DFT results

a film of ScAlN₂(010) [Pmc2₁] [wurtzite (10-10)] on tantalum oxynitride (100) [P2₁/c], fit 2 was studied in r2SCAN+rVV10 with HSE06 band edges, where its valence-band offset (film minus the substrate) equals 0.979 eV and its conduction-band offset (film minus the substrate) equals 2.11 eV. tetragonal ScZr₄TiSi₄ (space group P4/m) was studied in PBEsol, where its wavenumber of the lowest-lying optical phonon at the Brillouin zone centre (negative if imaginary) equals 128.7 1/cm, its basal-plane resistivity due to electron-phonon scattering at 300 K equals 88.46 μΩ-cm, its c-axis resistivity due to electron-phonon scattering at 300 K equals 66.48 μΩ-cm, its λ equals 0.440 and its mean free path of electrons at 300 K equals 2.509 nm. Within HSEsol, rhombohedral YInCO (space group R3̄m) is found to have a calculated band gap of 1.24 eV. The (100) surface of InWO4 (space group P-1) was studied in r2SCAN, where its surface ionization energy equals 5.15 eV.